DFT results

| formula | space group | theory | result |
|---|---|---|---|
| Te-I | - | PBE+D3+SOC | conventional cell volume (3 atoms) 101.4 Å³; volume per atom 33.79 Å³ |
| Al$_4$Se$_3$SCl$_4$ | P3m1, No. 156 | r²SCAN+D3(BJ) | cell volume 300.5 Å³; number of formula units Z 1 |
| AgNbO3 | Cmcm | r²SCAN+rVV10 | conventional cell volume (40 atoms) 479.6 Å³; volume per atom 11.99 Å³ |
| MgCdAsCl | P3m1, No. 156 | PBEsol | volume of the conventional unit cell (4 atoms) 110.5 Å³ |
| MoFeCoPb | F$\bar{4}$3m, No. 216 | r²SCAN+rVV10 | volume of the unit cell 232.8 Å³; number of atoms in the cell 16 |
| C$_{20}$H$_{34}$N$_4$O$_{18}$U$_2$ | P$\bar{1}$, No. 2 | r²SCAN+rVV10 | unit-cell volume (Z = 1) 703.6 Å³ |
| ThHfNb$_2$C$_4$ | P2/m, No. 10 | r2SCAN | unit-cell volume 106.7 Å³; number of atoms in the cell 8 |
| Pd$_2$CuSn$_4$ | R$\bar{3}$m, No. 166 | r2SCAN | cell volume V (hexagonal axes, Z = 3) 436.5 Å³ |
| Si$_3$CGe$_2$ | P3m1, No. 156 | PET-OMAD-S (machine-learned potential) | unit cell volume (6 atoms) 103.1 Å³; volume per atom 17.18 Å³ |
| Ag$_6$ZnGa | P4/mmm, No. 123 | r²SCAN+SOC | volume of the conventional unit cell 133.4 Å³; number of formula units Z 1 |
| Mg$_2$Y$_3$Ag | P4/mmm, No. 123 | PET-MAD-S 1.6 (machine-learned potential) | unit-cell volume (6 atoms) 157.9 Å³; volume per atom 26.32 Å³ |
| Pb$_5$SnS$_6$ | P2/m, No. 10 | MACE-MPA-0 (machine-learned potential) | volume of the conventional unit cell 322.6 Å³; number of formula units Z 1 |
| hcp Y | P6$_3$/mmc, No. 194 | B3LYP | unit cell volume 68.36 Å³; number of atoms in the cell 2; volume per atom 34.18 Å³ |
| BeZn$_3$S$_4$ | P$\bar{4}$3m, No. 215 | BEEF-vdW | volume of the conventional unit cell 150.8 Å³; number of atoms in the cell 8 |
| LaSiC6 | P6/mmm | r²SCAN+D4 | unit cell volume 194.9 Å³; number of atoms in the cell 16 |
| RuCoAl2 | Fm-3m | PET-OMat-S (machine-learned potential) | unit-cell volume 202.3 Å³; number of formula units Z 4 |
| InSb-I | - | PBEsol | volume of the conventional unit cell 277.3 Å³; number of formula units Z 4 |
| ZrFe$_2$Ir$_5$ | I4/mmm, No. 139 | r2SCAN | unit-cell volume 230.4 Å³; number of atoms in the cell 16; volume per atom 14.40 Å³ |
| Hf$_2$ZrSiO$_8$ | P$\bar{4}$2m, No. 111 | r2SCAN | volume of the unit cell (Z = 1) 124.8 Å³; volume per atom 10.40 Å³ |
| ThMnRhSi2 | P42/mmc | r2SCAN | unit cell volume (10 atoms) 172.7 Å³ |
| CaZn$_2$MnN$_{16}$H$_{32}$Cl$_8$ | P2/m, No. 10 | r²SCAN+rVV10 | conventional cell volume 582.6 Å³; number of atoms in the cell 60 |
| InScSe$_3$ | P6$_3$/mmc, No. 194 | MACE-MPA-0 (machine-learned potential) | unit cell volume 273.3 Å³; number of atoms in the cell 10; volume per atom 27.33 Å³ |
| Li$_5$Sn$_2$Bi | P$\bar{3}$m1, No. 164 | r²SCAN+rVV10 | unit cell volume 166.9 Å³; number of formula units Z 1 |
| Sc$_3$SnN$_2$ | P6$_3$/mmc, No. 194 | LDA | unit cell volume 172.1 Å³; number of atoms in the cell 12 |
| ZnGaAsPo | P3m1, No. 156 | r2SCAN | conventional cell volume 107.7 Å³; number of formula units Z 1 |
| Cs$_2$Ag$_2$PuTe$_4$ | C2/m, No. 12 | r²SCAN+rVV10 | volume of the unit cell 630.7 Å³; number of atoms in the cell 18 |
| YBaTe2F | P4/mmm | LDA | unit cell volume (5 atoms) 148.5 Å³ |
| Sc$_3$Nb$_2$InB$_8$Sb | P3m1, No. 156 | r2SCAN | unit cell volume (Z = 1) 183.9 Å³; volume per atom 12.26 Å³ |
| Ca$_3$PtVO$_6$ | R$\bar{3}$c, No. 167 | PBE+U | volume of the conventional unit cell (hexagonal axes, 66 atoms) 836.2 Å³ |
| cubic SrF$_2$ | Fm$\bar{3}$m, No. 225 | BLYP | conventional cell volume 206.2 Å³; number of formula units Z 4 |
| Sr$_2$BiTe | Cmcm, No. 63 | r²SCAN+rVV10 | cell volume V (Z = 4) 587.8 Å³; volume per atom 36.74 Å³ |
| KLi$_2$Bi | Pmmn, No. 59 | r2SCAN | volume of the conventional unit cell 230.6 Å³; number of formula units Z 2 |